Simulation summary

1. Sc2SeS2 in C2/m, no. 12: r²SCAN unit cell volume (20 atoms) 445.4 Å³, volume per atom 22.27 Å³
2. K2LiPuBr6 in P2_1/c, no. 14: r²SCAN+U unit cell volume 644.8 Å³, number of formula units Z 2, volume per atom 32.24 Å³
3. Hf5C2N3 in I4/mmm, no. 139: PET-OMat-S (machine-learned potential) unit cell volume (Z = 2) 240.4 Å³
4. Mg2AgAlS4 in I-42m, no. 121: PET-OMAD-S (machine-learned potential) unit cell volume (16 atoms) 345.6 Å³, volume per atom 21.60 Å³
5. MnCoPtNi in Pmmm, no. 47: PET-OMat-S (machine-learned potential) unit cell volume (4 atoms) 50.08 Å³, volume per atom 12.52 Å³
6. Hg2CdO2(SeO4) in P-1, no. 2: r²SCAN unit cell volume 311.0 Å³, number of formula units Z 2, volume per atom 15.55 Å³
7. Mn5Fe2Ni7 in P4/mmm, no. 123: r²SCAN unit cell volume (Z = 1) 170.7 Å³, volume per atom 12.19 Å³
8. Ni3CuInBi in P-6m2, no. 187: r²SCAN unit cell volume 88.74 Å³, number of formula units Z 1